First-principles data

crystal, space group, case, theory, remark, result
LaHf2N3(10-13) surface, P-3m1, -, r²SCAN, -, WF 2.14 eV
Ba2CrAmO6, Fm-3m, -, r²SCAN+U, -, highest O NQR frequency 1.09 MHz
Rh8AuB5, C2/m, -, r²SCAN, -, 4d orbital population per Rh atom (occupied states) 8.2; occupied Rh 4d band center relative to the Fermi level -2.91 eV; 5d orbital population per Au atom (occupied states) 9.7; occupied Au 5d band center relative to the Fermi level -4.05 eV; 2p orbital population per B atom (occupied states) 2.2; occupied B 2p band center relative to the Fermi level -4.81 eV
15R-SiC, R3m, "C_i, in the growth regime where the defect forms most readily", r²SCAN with HSE06 band edges, -, E_form (EF at midgap) 6.25 eV
Zr9W3CuC11, Amm2, spin-paired calculation, r²SCAN, -, formation energy -0.66 eV/atom
In(001)/InGaN2(010) [wurtzite (10-10)] junction, -, -, r²SCAN+rVV10, -, shortest interatomic distance across the interface 2.20 Å; interface dipole -0.287 eV
CaAu2(SO4)4, C2/m, hole carriers, r²SCAN with spin–orbit coupling, "The holes are so heavy that they may hop rather than move in bands, which the calculation assumes", thermoelectric power (TEP) at 600 K with doping of 1e+18 per cubic centimetre 796 μV/K; thermoelectric power (TEP) at 600 K with doping of 1e+19 per cubic centimetre 598 μV/K; thermoelectric power (TEP) at 600 K with doping of 1e+20 per cubic centimetre 399 μV/K; thermoelectric power (TEP) at 600 K with doping of 1e+21 per cubic centimetre 197 μV/K
Zn3AlCrN4, P2_1/c, -, r²SCAN, -, largest local moment 2.54 μB; μ0M 0.00 T; energy gain of the FM state over the most stable alternative spin configuration -4 meV per magnetic atom
Zr(AsO4)F, C2/m, electrons as charge carriers, r²SCAN with spin–orbit coupling, -, thermoelectric power (TEP) at 600 K with doping of 1e+18 per cubic centimetre -774 μV/K; thermoelectric power (TEP) at 600 K with doping of 1e+19 per cubic centimetre -576 μV/K; thermoelectric power (TEP) at 600 K with doping of 1e+20 per cubic centimetre -379 μV/K; thermoelectric power (TEP) at 600 K with doping of 1e+21 per cubic centimetre -192 μV/K
SrCu5, F-43m, -, r²SCAN, -, interband ε2 at 3 eV 8.5; interband ε2 at 5 eV 5.2
MgFeB4, Cmmm, -, r²SCAN, -, stiffness matrix element C44 130 GPa; stiffness matrix element C55 153 GPa; stiffness matrix element C66 162 GPa
monoclinic GeO2, -, -, r²SCAN, -, 4s orbital population per Ge atom (occupied states) 0.6; normalized first moment of the occupied Ge 4s projected density of states about the VBM -8.13 eV; 4p orbital population per Ge atom (occupied states) 1.0; normalized first moment of the occupied Ge 4p projected density of states about the VBM -4.91 eV; 2p orbital population per O atom (occupied states) 5.0; normalized first moment of the occupied O 2p projected density of states about the VBM -2.98 eV
Ga2AlN2P, P3m1, -1% isotropic strain within the (11-20) plane, DFT-LDA, -, electronic density of states near the Fermi level (within about 0.2 eV) 0.079 states/eV per atom
VNi5Pd2, Pbam, -, r²SCAN with spin–orbit coupling, -, orbital magnetic moment of vanadium with spins along the b axis -0.006 μB; V orbital moment for magnetization along the c axis -0.011 μB
Ba2Ga, Pnma, -, r²SCAN, -, shortest Ba–Ga bond length 3.37 Å
BaMg3Ag2, C2/m, -, r²SCAN, -, volume per atom 26.4 Å3/atom